We ran DFT-r2SCAN on Y3Cu2 in Cmmm and found that its average Bader charge of Y is 0.99 e and its average Bader charge of Cu is -1.49 e.